First-principles data

Crystal & Symmetry & System & Theory & Result \\
\hline
CsAgO & I4/mmm & H interstitial, growth conditions most conducive to defect formation & r2SCAN+rVV10 with HSE06 band edges & defect formation energy ΔH$_D$,q (q = +1, E$_F$ = E$_V$) 0.32 eV; defect formation energy ΔH$_D$,q (q = -1, E$_F$ = E$_V$) 4.63 eV \\
RbCu$_2$VS$_4$ & Ama2 & Mn on the Cu site, 4b site (0.25, 0.4, 0.25), under growth conditions most favorable to the defect & r2SCAN with HSE06 band edges & defect formation energy ΔH$_D$,q (q = -1, E$_F$ = E$_V$) 1.92 eV \\